Simulation summary

Compound  Symmetry  System  Theory  Frequency below which heat is carried (50%) [cm-1]  Frequency below which heat is carried (90%) [cm-1]
GaAlTeO6  P42nm  T = 600 K  r²SCAN  98  232
InAlCr2O6  R3  T = 600 K  r2SCAN+U  81  260